Simulation summary

With r2SCAN meta-GGA, we obtain for orthorhombic Ca5Mg2Zn (Pbam) a K_0 of 24 GPa. With r2SCAN meta-GGA, we obtain for cubic SrMgTi2O6 (Fm-3m) a CBM effective mass of 0.61 m₀.